Compound & Symmetry & Theory & Result \\
\hline
YbMg2 & P63/mmc & DFT (r2SCAN) & cell volume (Z = 4) 331.6 Å³; volume per atom 27.63 Å³ \\
Mg₂Ta₂Ti & I4/mmm, tetragonal & DFT (r2SCAN) & cell volume 188.6 Å³; number of formula units Z 2; volume per atom 18.86 Å³ \\
Mg2SeTe & Pmn21 & SevenNet-0 (machine-learned potential) & cell volume 243.5 Å³; number of formula units Z 2 \\
Ni₅Rh₄ & I4/mmm, tetragonal & DFT (r2SCAN) & cell volume 220.5 Å³; number of atoms in the cell 18 \\
C₁₂H₁₂FNO₃ & P1̄, triclinic & r2SCAN+rVV10 & cell volume 520.8 Å³; number of formula units Z 2; volume per atom 8.980 Å³ \\
LuIn2Ge & P4/mmm & DFT (PBEsol) & cell volume 86.33 Å³; number of formula units Z 1 \\
CoMo₅Ta₆ & Immm, orthorhombic & DFT (r2SCAN) & cell volume (24 atoms) 389.5 Å³ \\
BaSrPb4Te6 & C2/m & PET-OMat-S (machine-learned potential) & cell volume 898.4 Å³; number of formula units Z 2; volume per atom 37.44 Å³ \\
Ga₂LuNi₄ & P4₂/mnm, tetragonal & DFT (r2SCAN) & cell volume 190.5 Å³; number of atoms in the cell 14; volume per atom 13.61 Å³ \\
AgGaSTe & P3m1 & DFT (LDA) & cell volume (Z = 2) 179.8 Å³ \\
CHfN₂Nb₂ & Immm, orthorhombic & optB88-vdW & cell volume 137.9 Å³; number of formula units Z 2; volume per atom 11.49 Å³ \\
Ga₂O₄V & P4₁22, tetragonal & r2SCAN+U+rVV10 & cell volume 289.5 Å³; number of atoms in the cell 28; volume per atom 10.34 Å³ \\
Ta2MoGa2 & P4/mbm & PET-OMAD-S (machine-learned potential) & cell volume (10 atoms) 157.3 Å³ \\
zinc-blende BePo & - & r2SCAN+rVV10 & cell volume (8 atoms) 199.9 Å³ \\
C₄SiV₆ & Cmcm, orthorhombic & DFT (r2SCAN) & cell volume 447.0 Å³; number of formula units Z 4 \\
bcc In & - & DFT (PBE) & cell volume 55.70 Å³; number of atoms in the cell 2; volume per atom 27.85 Å³ \\
Ge₃O₈Si & P2/m, monoclinic & rigid-ion Morse (force field) & cell volume 109.6 Å³; number of formula units Z 1 \\
TiW5 & Cmmm & EAM (force field) & cell volume (12 atoms) 193.4 Å³ \\
Ag₂Th & P6/mmm, hexagonal & PET-OMat-S (machine-learned potential) & cell volume (Z = 1) 69.69 Å³; volume per atom 23.23 Å³ \\
ordered Ba₀.₅Sr₀.₅Mg₂Ag₃ & P6/mmm, hexagonal & WC & cell volume (12 atoms) 274.0 Å³ \\
KBeSbSe3 & P21/m & r2SCAN+rVV10 & cell volume 334.6 Å³; number of formula units Z 2 \\
Mg₄SeTe₃ & P4̄m2, tetragonal & MACE-MPA-0 (machine-learned potential) & cell volume 258.3 Å³; number of formula units Z 1 \\
Ga₂O₆Ru & P3̄1m, trigonal & DFT (r2SCAN) & cell volume 88.74 Å³; number of formula units Z 1 \\
AgBaFS & P4/nmm, tetragonal & DFT (r2SCAN) & cell volume (Z = 2) 168.8 Å³ \\
NbPt₈ & I4/mmm, tetragonal & DFT (PBEsol) & cell volume (18 atoms) 272.8 Å³ \\
Cu₂FrPo₂Rb & Cm, monoclinic & r2SCAN+rVV10 & cell volume 428.5 Å³; number of atoms in the cell 12 \\
CsWN2 & Fd-3m & DFT (r2SCAN) & cell volume 665.3 Å³; number of atoms in the cell 32 \\
CTa₄V₂ & Fd3̄m, cubic & DFT (r2SCAN) & cell volume 1669 Å³; number of formula units Z 16; volume per atom 14.90 Å³ \\
TiMoAs2 & Pmc21 & DFT (r2SCAN) & cell volume (Z = 2) 133.7 Å³ \\
Nd₃PS₃ & R3c, rhombohedral & DFT (r2SCAN) & cell volume (hexagonal axes, 42 atoms) 967.3 Å³ \\
ordered Hf₀.₅Zr₀.₂₅Ti₀.₂₅PtS₄ & C2/m, monoclinic & r2SCAN+D3(BJ) & cell volume 966.8 Å³; number of atoms in the cell 48 \\
AgIr₇ & Fm3̄m, cubic & DFT (PBEsol) & cell volume 457.7 Å³; number of formula units Z 4 \\